DFT results

tetragonal Ba2Ag3AuBi4 (P-4m2, no. 115)
functional: r2SCAN+rVV10
conventional cell volume (Z = 1): 287.3 Å³

tetragonal GeSi2 (I-4m2, no. 119)
functional: GGA-PBE
volume of the unit cell: 257.1 Å³
number of formula units Z: 4

Mg2ZnCdSSe3 (Cm)
functional: PET-OMat-S (machine-learned potential)
unit cell volume: 825.7 Å³
number of formula units Z: 4

La2SbTe (C2/m)
functional: DFT-LDA
unit cell volume: 261.0 Å³
number of formula units Z: 2

GaAl2P3 (P3m1)
functional: GGA-PBE
unit cell volume: 125.2 Å³
number of atoms in the cell: 6
volume per atom: 20.86 Å³

CuAl2Se3I (Cm)
functional: DFT-LDA
volume of the conventional unit cell (14 atoms): 338.0 Å³

tetragonal HfMoN (P4/nmm, no. 129)
functional: r²SCAN
unit cell volume: 78.84 Å³
number of formula units Z: 2
volume per atom: 13.14 Å³

HfTi2Al4 (I4/mmm)
functional: SOGGA
volume of the unit cell (14 atoms): 233.0 Å³

In3GaSbPAs2 (Cm)
functional: HISS
conventional cell volume: 436.1 Å³
number of atoms in the cell: 16

cubic Ca6SnS8 (Fm-3m, no. 225)
functional: DFT-LDA
unit cell volume (Z = 4): 1369 Å³
volume per atom: 22.82 Å³

monoclinic CdGaSe2Br (P2/m, no. 10)
functional: GGA-PBEsol
conventional cell volume: 131.6 Å³
number of atoms in the cell: 5
volume per atom: 26.32 Å³

orthorhombic FeCo2Pb3 (Pmma, no. 51)
functional: r²SCAN
unit cell volume (12 atoms): 242.3 Å³

rhombohedral MgIn2TiO6 (R3, no. 146)
functional: r²SCAN
volume of the unit cell (hexagonal axes, Z = 3): 341.6 Å³
volume per atom: 11.39 Å³

monoclinic Rb3Tm2BiTe6 (C2/m, no. 12)
functional: r2SCAN+rVV10
cell volume V: 880.1 Å³
number of atoms in the cell: 24

cubic beryllium tungstate (BeWO4) (F-43m, no. 216)
functional: GGA-PBEsol
conventional cell volume: 481.1 Å³
number of formula units Z: 4

monoclinic MoRuGe2 (P21, no. 4)
functional: GGA-PBEsol
cell volume: 116.5 Å³
number of formula units Z: 2
volume per atom: 14.56 Å³

trigonal Ti2PdNi3Al2 (P3m1, no. 156)
functional: r²SCAN
volume of the conventional unit cell: 110.1 Å³
number of atoms in the cell: 8

monoclinic LaAl3Te6 (P2/c, no. 13)
functional: r2SCAN+rVV10
unit-cell volume (40 atoms): 1321 Å³
volume per atom: 33.02 Å³

tetragonal YZr2N3 (I4/mmm, no. 139)
functional: GGA-PBEsol
volume of the unit cell: 150.1 Å³
number of atoms in the cell: 12
volume per atom: 12.51 Å³

K2PtIn (R3m)
functional: r²SCAN
unit-cell volume (hexagonal axes): 503.0 Å³
number of formula units Z: 3
volume per atom: 41.92 Å³

chalcopyrite LISe
functional: HSE
cell volume V (Z = 4): 421.1 Å³
volume per atom: 26.32 Å³

rhombohedral Be2Zn3S4Se (R3m, no. 160)
functional: r²SCAN
unit cell volume (hexagonal axes): 543.2 Å³
number of formula units Z: 3
volume per atom: 18.11 Å³

tetragonal Sc2Rh4Au2B (I4/mmm, no. 139)
functional: MACE-MPA-0 (machine-learned potential)
unit cell volume (18 atoms): 272.6 Å³

hexagonal FeNi6Pt (P-6m2, no. 187)
functional: r²SCAN
unit cell volume (Z = 1): 91.20 Å³

Ge2SnS3 (P-3m1)
functional: r²SCAN
cell volume V: 126.9 Å³
number of atoms in the cell: 6
volume per atom: 21.16 Å³

monoclinic Fe4Ta2O9 (Cc, no. 9)
functional: r2SCAN+U
volume of the unit cell: 678.0 Å³
number of atoms in the cell: 60

monoclinic AgInSn (P2/m, no. 10)
functional: PET-MAD-S 1.6 (machine-learned potential)
volume of the conventional unit cell: 138.4 Å³
number of formula units Z: 2

tetragonal ordered Si0.5Sn0.5 (I-4m2, no. 119)
functional: GGA-PBE
unit cell volume (4 atoms): 89.56 Å³

Na3As-type rubidium antimonide
functional: DFT-LDA
cell volume V: 354.4 Å³
number of atoms in the cell: 8
volume per atom: 44.29 Å³

rhombohedral Li2AgBiF6 (R3, no. 146)
functional: PET-MAD-S 1.6+D3(BJ) (machine-learned potential)
volume of the conventional unit cell (hexagonal axes, 30 atoms): 343.6 Å³
volume per atom: 11.45 Å³

rhombohedral yttrium scandate (YScO3) (R-3c, no. 167)
functional: r²SCAN
unit cell volume (hexagonal axes, Z = 6): 373.4 Å³

D023 hafnium trialuminide
functional: PET-MAD-S 1.6 (machine-learned potential)
conventional cell volume (16 atoms): 269.6 Å³